DFT results

P4O9 in R3m
functional: r²SCAN+D4
unit cell volume (hexagonal axes): 942.2 Å³
number of formula units Z: 3
volume per atom: 24.16 Å³

Zr2TiC2 in Immm
functional: r2SCAN
unit cell volume (10 atoms): 144.4 Å³

anatase HfO2
functional: PBEsol
remark: doubtful
unit cell volume: 165.1 Å³
number of atoms in the cell: 12

Rb2CaHfO4 in P2/c
functional: r²SCAN+rVV10
unit cell volume (16 atoms): 253.0 Å³

SrLi4Se2I2 in P4/mmm
functional: PBEsol
unit cell volume: 246.7 Å³
number of formula units Z: 1

AgSrBaSbO6 in I-4
functional: TM
unit cell volume (Z = 2): 280.3 Å³

In2AlGaN4 in Pm
functional: LDA
unit cell volume (16 atoms): 205.7 Å³

Al5Ru4Ge in Cmmm
functional: rMS-RPBEl
unit cell volume (20 atoms): 273.6 Å³
volume per atom: 13.68 Å³

ordered Rb0.5Cs0.5NaSe0.5S0.5 in Imm2
functional: r²SCAN+SOC
unit cell volume (24 atoms): 740.2 Å³
volume per atom: 30.84 Å³

Al2CuNi in Cmme
functional: PBEsol
unit cell volume (Z = 4): 198.7 Å³

Ga6N5P in Cm
functional: r2SCAN
unit cell volume: 304.7 Å³
number of formula units Z: 2

Ni10PdMn in C2/m
functional: r²SCAN+rVV10
unit cell volume (Z = 2): 265.4 Å³

HgCdBr2I2 in Pmm2
functional: r²SCAN+D4
unit cell volume: 223.6 Å³
number of formula units Z: 1

La2CoO5 in P1
functional: r²SCAN+U
unit cell volume (Z = 4): 489.0 Å³

TaS2 in R-3m
functional: HSE06+D3(BJ)
unit cell volume (hexagonal axes): 165.9 Å³
number of atoms in the cell: 9

K2PbHfSe4 in P2/m
functional: LDA
unit cell volume: 217.0 Å³
number of atoms in the cell: 8